Calculated properties

[PBEsol+DMFT] ZrFe₆P₄ (space group P-6m2): Sommerfeld constant = 21.13 mJ/(mol K²)
[PBEsol+DMFT] W₂VS₃Se₃ (space group Cm), (100) in-plane biaxial strain of +1.5%: Sommerfeld constant = 12.591 mJ/(mol K²)
[PBEsol+DMFT] TiPtIn (space group P-62m): Sommerfeld constant = 6.660 mJ/(mol K²)
[PBEsol+DMFT] Co₂PtNi₂(110) surface (space group I4/mmm), 3.6 Å thick: Sommerfeld constant = 217.05 mJ/(mol K²)
[PBEsol+DMFT] Co₄Ni (space group Immm), (100) in-plane biaxial strain of +1.6%: Sommerfeld constant = 87.05 mJ/(mol K²)
[PBEsol+DMFT] Mn₃Ge (space group P6₃/mmc), 12 GPa: Sommerfeld constant = 57.48 mJ/(mol K²); vs experiment: Mn3Ge (phase not stated) at ambient pressure: Sommerfeld coefficient 22.48 mJ/(mol K²) (single crystal, fit over 2-15 K, low-temperature specific heat)
[PBEsol+DMFT] Ir₄Pt₆Ni₂CuAu₃ (space group P1): Sommerfeld constant = 49.12 mJ/(mol K²)
[PBEsol+DMFT] Fe₄PdAl₅ (space group P4/mmm): Sommerfeld constant = 40.70 mJ/(mol K²)
[PBEsol+DMFT] WNi3 (space group I4/mmm): Sommerfeld constant = 8.356 mJ/(mol K²)
[PBEsol+DMFT] MgNbPt₂ (space group Cmmm): Sommerfeld constant = 3.940 mJ/(mol K²)
[PBEsol+DMFT] Pt₃Ni (space group P6₃/mmc), 8 GPa: Sommerfeld constant = 21.428 mJ/(mol K²)
[PBEsol+DMFT] ScMo5 (space group C2/m): Sommerfeld constant = 10.302 mJ/(mol K²)
[PBEsol+DMFT] Sc₂Rh₄Cu₂B (space group I4/mmm): Sommerfeld constant = 5.562 mJ/(mol K²)
[PBEsol+DMFT] NbWMoSe₆ (space group Cm), 2D sheet, layer number N = 1: Sommerfeld constant = 17.046 mJ/(mol K²)
[PBEsol+DMFT] Zr2Mn (space group I4/mmm): Sommerfeld constant = 20.256 mJ/(mol K²)
[PBEsol+DMFT] YCoNi₃Sn₆ (space group Cm), (001) in-plane biaxial strain of -2%: Sommerfeld constant = 18.34 mJ/(mol K²)
[PBEsol+DMFT] WV₃S₄Te₄ (space group P-6m2): Sommerfeld constant = 64.85 mJ/(mol K²)
[PBEsol+DMFT] TiCo₇ (space group Fm-3m), (001) plane strained biaxially by -2.25%, remaining dimensions unchanged: Sommerfeld constant = 41.800 mJ/(mol K²)
[PBEsol+DMFT] Sc₃FeSn (space group Pm-3m): Sommerfeld constant = 7.550 mJ/(mol K²)
[PBEsol+DMFT] KRh₂P₂ (space group I4/mmm): Sommerfeld constant = 3.560 mJ/(mol K²)
[PBEsol+DMFT] fluorite-type nickel disilicide (NiSi2), (110) in-plane biaxial strain of +0.75%: Sommerfeld constant = 2.142 mJ/(mol K²)
[PBEsol+DMFT] Co₃Cu₃Sn₂ (space group Pmmm): Sommerfeld constant = 40.792 mJ/(mol K²)
[PBEsol+DMFT] RuIrNi₄Al₂C (space group P4/mmm), +1.2% uniaxial deformation along [110]: Sommerfeld constant = 15.714 mJ/(mol K²)
[PBEsol+DMFT] LaCo₃Pd₂ (space group Cmmm), -1% uniaxial deformation along [010]: Sommerfeld constant = 146.28 mJ/(mol K²)